Computed values

With DFT (r2SCAN), we obtain for Zn5Ag7Sr (space group Imm2, #44) an E_form of -0.14 eV atom⁻¹.
Calculations on Fe2Si3 (space group P-4c2, #116) with DFT (r2SCAN) yield an E_form of -0.17 eV atom⁻¹.
With DFT (r2SCAN), we obtain for V2MgO6 (space group C2/c, #15) an E_form of -2.68 eV atom⁻¹. When V2MgO6 (C2/m) is measured, the formation enthalpy is -2200.5 kJ/mol (298 K).
With r2SCAN+rVV10, we obtain for C6H4CsNO3 (space group P21/c, #14) an E_form of -0.62 eV atom⁻¹.
Calculations on Cs2PuV3F12 (space group C2/m) with r2SCAN+U yield an E_form of -3.35 eV atom⁻¹.
Calculations on AlGaIn2Se4 (space group C2, #5) with DFT (r2SCAN) yield an E_form of -0.62 eV atom⁻¹.
Calculations on DyCsS2 (space group R-3m, #166) with r2SCAN+rVV10 yield an E_form of -2.18 eV atom⁻¹.
With DFT (r2SCAN), we obtain for InNiCe (space group P-62m, #189) an E_form of -0.48 eV atom⁻¹.
With DFT (LDA), we obtain for MgGa2Te3Se (space group P1) (remark: doubtful: it includes the strain energy of another functional's geometry) an E_form of -0.49 eV atom⁻¹.
With DFT (r2SCAN), we obtain for PdRh6Co (space group C2/m, #12) an E_form of 0.04 eV atom⁻¹.
Calculations on Mn3TeO8 (space group Cmc21, #36) with r2SCAN+U yield an E_form of -1.64 eV atom⁻¹.
With DFT (r2SCAN), we obtain for Cu6GeMoS8 (space group P63mc, #186) an E_form of -0.49 eV atom⁻¹.
With PET-MAD-S 1.6+D3(BJ) (machine-learned potential), we obtain for a free-standing 2D crystal of rhombohedral WS2 (1 monolayer) an E_form of -0.92 eV atom⁻¹.
With DFT (PBEsol), we obtain for Ni2La2AsP (space group P-6m2, #187) an E_form of -1.15 eV atom⁻¹.
With r2SCAN+rVV10, we obtain for KPb2CeSe4 (space group P2/m) an E_form of -1.29 eV atom⁻¹.
With r2SCAN+rVV10, we obtain for Ac3GeSe2 (space group Immm, #71) an E_form of -1.86 eV atom⁻¹.